{"formula": "monoclinic SrB₂O₃F₂", "sg": "P2₁/c, monoclinic", "xc": "DFT (r2SCAN)", "total spin moment [μB per formula unit]": 0.00}
{"formula": "1T-cobalt ditelluride", "xc": "DFT (r2SCAN)", "total spin moment [μB per formula unit]": 0.00}